Calculated properties

When AuCu4Mg2Zn2 (Imm2) is calculated with r2SCAN, the volume of the unit cell is 253.6 Å³ and the number of formula units Z is 2.

When Co2CuTe (P-3m1) is calculated with r2SCAN, the cell volume is 139.7 Å³ and the number of formula units Z is 2.

We ran rVV10 on C6H5FN2 (P-1) and found that its unit cell volume is 281.4 Å³ and its number of atoms in the cell is 28.

We ran HSE06 on MgHfIrIn (F-43m) and found that its volume of the unit cell is 282.1 Å³ and its number of atoms in the cell is 16.